DFT results

CdZn4O5 (I-4m2)
functional: r2SCAN meta-GGA
percent change of axes for 1 percent of volume (a): 0.36
percent change of axes for 1 percent of volume (c): 0.28

MgMoN2 (P6_3/mmc)
functional: r2SCAN meta-GGA
percent change of axes for 1 percent of volume (a): 0.31
percent change of axes for 1 percent of volume (c): 0.37

Sn3O4 (P2_1/c)
functional: r2SCAN+rVV10
percent change of axes for 1 percent of volume (a): 0.72
percent change of axes for 1 percent of volume (b): 0.24
percent change of axes for 1 percent of volume (c): 0.05

ordered CuIn0.5Ga0.5O2 (P-3m1)
functional: r2SCAN meta-GGA
percent change of axes for 1 percent of volume (a): 0.45
percent change of axes for 1 percent of volume (c): 0.10

Ta2C (Pbcn)
functional: r2SCAN meta-GGA
percent change of axes for 1 percent of volume (a): 0.31
percent change of axes for 1 percent of volume (b): 0.35
percent change of axes for 1 percent of volume (c): 0.34

In6WO12 (R-3)
functional: r2SCAN meta-GGA
percent change of axes for 1 percent of volume (a): 0.36
percent change of axes for 1 percent of volume (c): 0.28